Task: estimate the PBEsol result for the La$_{\mathrm{Sr}}$ defect in tetragonal SrPdAgSi$_{2}$ in I$\bar{4}$m2, No. 119 (1 in every 5 substituted).
Answer: density of states within about 0.4 eV of the Fermi energy 0.428 states/eV per atom

Q: What does r2SCAN+rVV10 give for cubic In$_{7}$Cl$_{9}$ in Pa$\bar{3}$, No. 205?
A: The avg. Bader charge (In) is 0.92 e and the avg. Bader charge (Cl) is -0.71 e.

Q: What does r2SCAN give for rhombohedral ZrMoZn in R$\bar{3}$m, No. 166?
A: The shortest Zn–Zn distance is 2.59 Å, the shortest Mo–Mo distance is 2.61 Å, the shortest Mo–Zn bond length is 2.66 Å and the shortest Zr–Zn bond length is 3.02 Å.

Task: estimate the r2SCAN result for the (131) face of monoclinic Ta$_{5}$NbC$_{6}$ in C2/m, No. 12 (terminated by Ta$_{5}$NbC$_{6}$ over Ta$_{5}$NbC$_{6}$).
Answer: half the trace of the surface stress tensor (tensile positive) 4.7 N/m